First-principles data

DFT (r2SCAN) run on Ni3Pt (I4/mmm) finished: square root of the per-axis mean-square displacement (MSD) of Ni at 0 K = 0.040 Å, square root of the per-axis mean-square displacement (MSD) of Pt at 0 K = 0.028 Å
DFT (r2SCAN) run on LuCuO2 (P6_3/mmc) finished: square root of the per-axis mean-square displacement (MSD) of Lu at 0 K = 0.032 Å, square root of the per-axis mean-square displacement (MSD) of Cu at 0 K = 0.051 Å, square root of the per-axis mean-square displacement (MSD) of O at 0 K = 0.053 Å